Computed values

CuPt6Rh [C2/m]
functional: r²SCAN
energy above hull: 28 meV/atom
cohesive energy: 5.48 eV/atom
states at Fermi level: 1.31 per eV per atom
unenhanced Sommerfeld coefficient: 24.72 mJ/(mol K²)
density: 18.86 g/cm³
formation energy with spin-orbit coupling: -0.056 eV/atom

AuCuPd6 [P2/m], lattice fixed to that of Ni6CuAu
functional: PBEsol+DMFT
electronic heat capacity coefficient γ: 23.008 mJ/(mol K²)

CuRu [Pm-3m]
functional: PBEsol+DMFT
electronic heat capacity coefficient γ: 7.314 mJ/(mol K²)

cobalt(II) metaphosphate (CoP2O6) [C2/c]
functional: r²SCAN+U
isochoric heat capacity (50 K): 18.0 J/(mol K)
isochoric heat capacity (100 K): 53.1 J/(mol K)
isochoric heat capacity (200 K): 107.1 J/(mol K)
isochoric heat capacity (298 K): 141.3 J/(mol K)
isochoric heat capacity (600 K): 190.8 J/(mol K)
isochoric heat capacity (1000 K): 210.6 J/(mol K)

AlRh2Mg [P4/mmm]
functional: r²SCAN
energy above hull: 15 meV/atom
cohesive energy: 4.92 eV/atom
states at Fermi level: 0.29 per eV per atom
unenhanced Sommerfeld coefficient: 2.76 mJ/(mol K²)
density: 7.74 g/cm³

Zn15Pt2La2 [R-3m]
functional: r²SCAN
energy above hull: 35 meV/atom
cohesive energy: 2.58 eV/atom
states at Fermi level: 0.36 per eV per atom
unenhanced Sommerfeld coefficient: 16.1 mJ/(mol K²)
density: 8.81 g/cm³
formation energy with spin-orbit coupling: -0.401 eV/atom

GaPtTiLi [P4/nmm]
functional: PBEsol+DMFT
electronic heat capacity coefficient γ: 3.832 mJ/(mol K²)

In3SeF7 [P3m1]
functional: r²SCAN+rVV10
vibrational entropy (50 K): 52 J/(mol K)
vibrational entropy (100 K): 119 J/(mol K)
vibrational entropy (200 K): 239 J/(mol K)
vibrational entropy (298 K): 329 J/(mol K)
vibrational entropy (600 K): 507 J/(mol K)
vibrational entropy (1000 K): 644 J/(mol K)

GaSi5 [P-3m1]
functional: PET-MAD, harmonic, on a structure that the potential relaxed and DFT didn't
ratio of the lowest phonon gap's upper edge to its lower (1 if there is no gap) by a learned potential: 1
zero-point energy by a learned potential: 55.1 meV per atom
vibrational entropy at 298 K by a learned potential: 138.0 J/(mol K)

Zn3Cu5 [P4/mmm]
functional: r²SCAN
energy above hull: 15 meV/atom
cohesive energy: 3.06 eV/atom
states at Fermi level: 0.25 per eV per atom
unenhanced Sommerfeld coefficient: 4.64 mJ/(mol K²)
density: 8.75 g/cm³

fcc cobalt metal(111) surface (Co), 8.0 Å thick film
functional: PBEsol+DMFT
electronic heat capacity coefficient γ: 12.93 mJ/(mol K²)

AuMoZr2 [P4/mmm]
functional: PBEsol+DMFT
electronic heat capacity coefficient γ: 7.328 mJ/(mol K²)

VSc3O6 [R-3]
functional: r²SCAN+U
isochoric heat capacity (50 K): 13 J/(mol K)
isochoric heat capacity (100 K): 59 J/(mol K)
isochoric heat capacity (200 K): 145 J/(mol K)
isochoric heat capacity (298 K): 189 J/(mol K)
isochoric heat capacity (600 K): 231 J/(mol K)
isochoric heat capacity (1000 K): 243 J/(mol K)

KFe(SO4)2·H2O [P21/m]
functional: r²SCAN+U
isochoric heat capacity (50 K): 51 J/(mol K)
isochoric heat capacity (100 K): 111 J/(mol K)
isochoric heat capacity (200 K): 184 J/(mol K)
isochoric heat capacity (298 K): 232 J/(mol K)
isochoric heat capacity (600 K): 306 J/(mol K)
isochoric heat capacity (1000 K): 338 J/(mol K)

UPa3Rb3S8 [R-3m]
functional: r²SCAN+rVV10
energy above hull: 58 meV/atom
cohesive energy: 5.34 eV/atom
states at Fermi level: 0.49 per eV per atom
unenhanced Sommerfeld coefficient: 17.1 mJ/(mol K²)
density: 5.48 g/cm³
formation energy with spin-orbit coupling: -1.750 eV/atom

Nb2TaN3 [Cm]
functional: PBEsol+DMFT
electronic heat capacity coefficient γ: 0.540 mJ/(mol K²)